formula	functional	interfacial energy per unit area (γ_int) [J m-2]
Ti3Ga/Si (111) Schottky junction	r²SCAN	0.34
V3Si/InP (110) Schottky junction	r²SCAN	0.42
AuGa/AlGaAs2 (001) Schottky junction	r²SCAN	0.79
W2B/F-terminated diamond (110) Schottky junction	r²SCAN	-2.03
MoB/Si (110) Schottky junction	r²SCAN	1.31
Zr3Si2/InP (110) Schottky junction	r²SCAN	0.32
WN/GaAs (001) Schottky junction	r²SCAN	-0.92
TiGe2/3C-SiC (001) Schottky junction	r²SCAN	2.29
TiRh3/AlP (001) Schottky junction	r²SCAN	0.12
Ru/InAlP2 (110) Schottky junction	r²SCAN	1.02
PtGe2 on AlGaSb2(001)	r²SCAN	0.28
Ni2In/InP (001) Schottky junction	r²SCAN	0.28
ZrZn2/AlGaN2 (10-10) Schottky junction	r²SCAN	0.09
RhSi on InGaAs2(001)	r²SCAN	1.29
Ag3In/diamond (111) Schottky junction	r²SCAN	3.80
Pt2Si on AlN(0001)	r²SCAN	1.98
Ta2B/InGaAs2 (110) Schottky junction	r²SCAN	1.28
TiSi2/Si (111) Schottky junction, with Ir segregation	r²SCAN	0.79
Al on SiGe(001)	r²SCAN	0.924
TaB2/GaN (10-10) Schottky junction	r²SCAN	1.52
PdSb/AlGaN2 (000-1) Schottky junction	r²SCAN	2.13
Rh on In2AsP(001)	r²SCAN	-0.42
Ir/Si (110) Schottky junction	r²SCAN	-1.70
Be/GaP (110) Schottky junction	r²SCAN	1.81